Calculated properties

Within r2SCAN+rVV10 with HSE06 band edges, cubic Si(100) with a rhombohedral KHoS₂(10-11) overlayer (remark: 4f levels left out) is found to have a valence offset (film less substrate) of -1.84 eV.